| formula | space group | functional | result |
|---|---|---|---|
| trigonal SrRu2Se6 | P-31m | PET-OMAD-S (machine-learned potential) | cell volume 199.9 Å³; number of formula units Z 1; volume per atom 22.21 Å³ |
| triclinic NaC5H2O5N3·2H2O | P-1 | HSE06 | cell volume 550.0 Å³; number of atoms in the cell 44 |
| hexagonal Sn2GeSi3C6 | P-62m | r2SCAN+rVV10 | cell volume 195.7 Å³; number of formula units Z 1 |
| rock salt SnSe | Fm-3m | LDA | cell volume 202.9 Å³; number of formula units Z 4 |